Calculated properties

r²SCAN run on Pd4Cu5Si (P-1, triclinic), (10-2) slab finished: electron work function = 4.83 eV
r2SCAN+rVV10 run on TaAu2 (P6/mmm, hexagonal), (0001) slab finished: electron work function = 4.50 eV
r²SCAN run on NdCuIn (P-62m, hexagonal), (10-10) slab, outermost layer a half layer of NdCuIn, subsurface In finished: electron work function = 3.76 eV
HSE06 run on Y3PdCu2 (P4/mmm, tetragonal), (110) slab, 9.7 Å thick layer finished: electron work function = 3.17 eV
r²SCAN run on Y4AlN3 (P63/mmc), (10-12) surface, ending in half a plane of Y over N, Al, half a plane of Y, YN, half a plane of Y, Y, 2 N, N, Al, Y, half a plane of Y and YN finished: electron work function = 2.80 eV
r²SCAN run on Li3Au (Fm-3m, cubic), (100) slab, outermost layer LiAu, subsurface 2 Li finished: electron work function = 3.06 eV
r²SCAN run on Zr2NiP (P21/m, monoclinic), (100) slab, outermost layer P, subsurface Zr finished: electron work function = 4.06 eV
r²SCAN run on ZrNi4Zn (F-43m), (110) surface, ending in ZrNi2Zn over 2 Ni finished: electron work function = 4.00 eV
r²SCAN run on TaNb2O6 (P42/mnm, tetragonal), (110) slab finished: electron work function = 3.88 eV
r²SCAN run on ScPtSn (P-62c), (10-10) surface, ending in Sc over Sc and 2 Pt finished: electron work function = 3.74 eV
r²SCAN run on CaLaMgZn (P4mm, tetragonal), (101) slab, outermost layer La, subsurface Zn finished: electron work function = 2.75 eV
r²SCAN run on Ni4BeSi (C2/m, monoclinic), (111) slab, spin-restricted finished: electron work function = 4.90 eV
r²SCAN run on CaRu2Al10 (Cmcm, orthorhombic), (110) slab, outermost layer a half layer of Al, subsurface 2 Al finished: electron work function = 3.90 eV
r²SCAN run on YMn4Al8 (I4/mmm, tetragonal), (101) slab, outermost layer a half layer of Al, subsurface Al and Mn2Al2 finished: electron work function = 4.30 eV
r²SCAN run on La4Pd3Si (Pmm2), (100) surface, ending in La2Pd2 over La2PdSi finished: electron work function = 3.14 eV
r²SCAN run on BaGa4 (I4/mmm, tetragonal), (001) slab, outermost layer Ga, subsurface 2 Ga finished: electron work function = 4.19 eV
r²SCAN run on Y2ThNi2 (C2/m, monoclinic), (001) slab finished: electron work function = 3.24 eV
r²SCAN run on Zr4NbTe4 (I4/m), (310) surface, ending in Te over Zr, Te and Zr finished: electron work function = 3.46 eV